1. CeCo2Ge2 (space group I4/mmm): DFT-r2SCAN cell volume V (Z = 2) 165.4 Å³
2. SrMg2Si2 (space group I4/mmm): DFT-r2SCAN cell volume V 225.5 Å³, number of atoms in the cell 10
3. HgZnSeTe (space group P3m1): DFT-PBEsol cell volume V (12 atoms) 338.9 Å³
4. strontium iodide (SrI2) (space group Fm-3m): r2SCAN+rVV10 cell volume V (12 atoms) 506.8 Å³